Calculations on MnFePt2 in I-4m2 with r2SCAN+rVV10 (remark: another spin order may be lower) yield a net magnetic moment per formula unit of 0.58 μB.
With r2SCAN+rVV10, we obtain for AgGa₄P₃Se₂ in P2 a magnetic moment per formula unit of 0.00 μB.
Calculations on stannite Cu2HgSiTe4 in I-42m with r2SCAN+rVV10 yield a net magnetic moment of 0.00 μB/formula unit.
With r2SCAN+U, we obtain for Au₂O₆Ru in P1̄ a total spin moment of 0.00 μB per formula unit.